Simulation summary

Formula	Symmetry	Case	measured	Method	Result
CoFe₄	I4/m	-	-	DFT (r2SCAN)	Re εr at 633 nm wavelength -1.8; ε2 at 633 nm 19
Cu₂MgSc₃	P4/mmm	-	-	DFT (r2SCAN)	400–700 nm absorption cross section per volume of a sphere in water in the small-particle limit 28 μm²/μm³; 700–1350 nm absorption cross section per volume of a sphere in water in the small-particle limit 6.9 μm²/μm³
Zn₆Fe₆Hf	Immm	-	-	DFT (r2SCAN)	Drude plasma energy ħΩ_p 3.93 eV; Fermi velocity vF (rms) 3.90 ×10⁵ m/s; ρ0λ product 16.7 ×10⁻¹⁶ Ω m²; smallest intraband plasma frequency 3.40 eV; largest principal value of ωp 4.76 eV; resistivity scaling figure of merit ρλ for the best axis 13.1 ×10⁻¹⁶ Ω m²
cristobalite-type AlPO₄	I4̄	-2% equibiaxial strain in (001)	unstrained AlPO4 (phase not stated): optical gap = 8.1 eV	B1WC	calculated bandgap 7.6 eV